Computed values

DFT-r2SCAN run on LaRhGeO in P4/nmm finished: optical dielectric constant (real part, 633 nm) = 7.4, ε2 at 633 nm = 16
DFT-HSE06 run on Cs2NbF6 in C2/m finished: calculated energy band gap = 2.31 eV
MACE-MPA-0 (machine-learned potential) run on double perovskite Ba2ZnReO6, neutral point defect V_Ba, relative to the pure elements, supercell of 40 atoms finished: formation enthalpy = 3.81 eV
DFT-r2SCAN run on SrLa2Si6 in P6/mmm finished: Vzz(La) = -0.92 ×10²¹ V/m², EFG asymmetry (La) = 0.00, size of the La NMR quadrupolar coupling CQ = 4.58 MHz, highest NQR transition frequency for La = 0.981 MHz, Vzz(Si) = -3.04 ×10²¹ V/m², EFG asymmetry (Si) = 0.04
r2SCAN+rVV10 run on Li4TbDy3Te8 in R-3m finished: volume per atom = 28.3 Å^3/atom
DFT-r2SCAN run on BaBi2O4 in C2/m finished: volume per atom = 21.5 Å^3/atom
PET-OMat-S (machine-learned potential) run on PbSn4Te5 in R-3m finished: volume per atom = 33.4 Å^3/atom
DFT-r2SCAN run on EuDy2S4 in Pnma finished: Eu 5d orbital occupancy per atom = 1.3, Eu 4f orbital occupancy per atom = 6.9, normalized first moment of the occupied Eu 4f projected density of states about the VBM = -0.07 eV, Dy 5d orbital occupancy per atom = 1.8, S 3p orbital occupancy per atom = 4.7, normalized first moment of the occupied S 3p projected density of states about the VBM = -3.77 eV
r2SCAN + SOC run on Ba2YInTe5 in Cmc21, electrons (remark: The undoped crystal's own electrons and holes change the coefficient by 10 μV/K or more up to 10¹⁸ per cm³ at 900 K, and the second set's often at heavier doping and lower temperature too. Those values hang on the gap, and on giving electrons and holes the same relaxation time. r2SCAN usually makes a gap too narrow. HSE06 gives these bands a gap of 1.14 eV) finished: largest ratio of power factor to scattering time at 300 K = 3.7 ×10¹⁰ W/(m K² s), largest ratio of power factor to scattering time at 600 K = 9.7 ×10¹⁰ W/(m K² s), largest ratio of power factor to scattering time at 900 K = 16 ×10¹⁰ W/(m K² s)
DFT-r2SCAN run on Mg2Sc2Si2O in I4/mmm finished: volume per atom = 18.1 Å^3/atom
r2SCAN+U run on Co3(C2O4)(SeO3)2 in C2/m finished: average electron effective mass = 2.80 m_0
DFT-r2SCAN run on (112)-oriented BaSr2GaO4F surface in I4/mcm, a half layer of Ga2F2 termination above O, from the bulk band edges finished: surface EA = 0.42 eV